Simulation summary

Crystal  Symmetry  Method  Result
KFeS<sub>2</sub>  C2/c  DFT (r2SCAN)  volume of the conventional unit cell 400.2 Å³; number of formula units Z 4
HgZr<sub>5</sub>Se<sub>4</sub>  R3m  DFT (r2SCAN)  volume of the conventional unit cell (hexagonal axes) 621.0 Å³; number of atoms in the cell 30
Pt3Ni3Ge2Si  Pm  RPBE  volume of the conventional unit cell (9 atoms) 127.5 Å³
Pb<sub>4</sub>SSe<sub>2</sub>Te  P2/m  GFN1-xTB (tight binding)  volume of the conventional unit cell (8 atoms) 210.7 Å³
V<sub>5</sub>Ru<sub>6</sub>Zn  Immm  DFT (r2SCAN)  volume of the conventional unit cell (Z = 2) 319.7 Å³
InNbWN<sub>4</sub>  P3  DFT (r2SCAN)  volume of the conventional unit cell 1026 Å³; number of formula units Z 9
Na2PdBr5  P1  r2SCAN+rVV10  volume of the conventional unit cell 442.4 Å³; number of atoms in the cell 16
rhombohedral As3CoMgO12Ti  #161  r2SCAN+U  volume of the conventional unit cell (hexagonal axes) 1420 Å³; number of atoms in the cell 108